When AuS<sub>3</sub>SnTl [P2<sub>1</sub>/m, monoclinic] is calculated with r2SCAN+rVV10, the hole mass (along b) is 0.90 m_e, the hole mass (at 7° from [10−1]) is 1.7 m_e and the hole mass (along [101]) is 4.4 m_e. We ran DFT (r2SCAN) on Sc2RhGa [P4/mmm] and found that its permittivity at 633 nm (ε1) is -0.35 and its permittivity at 633 nm (ε2) is 17. We ran r2SCAN+D3(BJ) on neutral Li on the Tl site (Li<sub>Tl</sub>) in Cl<sub>6</sub>LiNa<sub>2</sub>Tl [R3, rhombohedral] (40-atom supercell, referenced to the pure elements) (remark: doubtful: it includes the strain energy of another functional's geometry) and found that its formation energy is 1.10 eV. When Al<sub>5</sub>CaMg<sub>7</sub> [Imm2, orthorhombic] is calculated with DFT (r2SCAN), the states at the Fermi level per eV per atom of its element (Ca 3d) is 0.44 and the states at the Fermi level per eV per atom of its element (Al 3p) is 0.37. We ran DFT (r2SCAN) on the (100) surface plane of Fe<sub>4</sub>Si<sub>7</sub>Ta<sub>4</sub> [I4/mmm, tetragonal] (outermost layer 3 Si, subsurface Ta) and found that its tensile surface stress averaged over directions is 2.1 N/m. We ran DFT-LDA on a substitutional Mo impurity at the Ti site (Mo<sub>Ti</sub>) (site 2 of 2) in GaOTi<sub>3</sub> [Cmcm, orthorhombic] (1 in every 18 substituted) and found that its density of states within about 0.4 eV of the Fermi level is 0.665 states/eV per atom. When Cd<sub>4</sub>Mg<sub>2</sub>Se<sub>3</sub>Te<sub>3</sub> [Cm, monoclinic] is calculated with hybrid DFT (HSE06), the calculated widest gap near the Fermi level is 1.496 eV and the calculated gap between filled and empty levels is 1.496 eV. When AuPt [Cmmm, orthorhombic] is calculated with DFT (r2SCAN), the formation energy is 0.04 eV per atom. When InSSc<sub>2</sub> [R-3m, rhombohedral] is calculated with DFT (r2SCAN), the density of states within about 0.2 eV of the Fermi level is 0.487 states/eV per atom, the mean Fermi velocity is 4.064 10⁵ m/s, the shear modulus (Hill average) is 46.45 GPa, the Young's modulus (Hill average) is 117.0 GPa, the elastic constant C11 is 140.7 GPa and the elastic constant C12 is 34.61 GPa. When As<sub>4</sub>Pt<sub>4</sub>Y<sub>3</sub> [Immm, orthorhombic] is calculated with optB88-vdW, the density of states within about 0.4 eV of the Fermi level is 0.376 states/eV per atom. We ran DFT (r2SCAN) on B<sub>2</sub>CuMg<sub>2</sub>Ni<sub>5</sub> [P4/mbm, tetragonal] and found that its volume is 10.7 Å³ per atom. When a substitutional Sr impurity at the Ag site (Sr<sub>Ag</sub>) in AgAuIn<sub>2</sub>O<sub>4</sub> [P-6m2, hexagonal] (host decomposition products as atomic reservoirs) is calculated with r2SCAN with HSE06 band edges (remark: further charges may be stable), the formation energy with Fermi level in mid gap is 3.49 eV.